DFT results

Ba2InSbO6 (space group Fm-3m) / DFT-r2SCAN / mean longitudinal polar phonon 56 meV
Cd3Te2S (space group P3m1) / r2SCAN+rVV10 and r2SCAN / mean longitudinal polar phonon 25 meV
Li2SiO3 (space group Cmc2_1) / DFT-r2SCAN / mean longitudinal polar phonon 91 meV
BiSiSe3 (space group R-3) / r2SCAN+rVV10 and r2SCAN / mean longitudinal polar phonon 19 meV
Mg2Si2As3P (space group C2) / DFT-r2SCAN / mean longitudinal polar phonon 47 meV
Tm2S3 (thulium sulfide) (space group Ia-3) / DFT-r2SCAN / mean longitudinal polar phonon 38 meV
CsSmS2 (cesium samarium sulfide) (space group R-3m) / r2SCAN+rVV10 and r2SCAN / mean longitudinal polar phonon 33 meV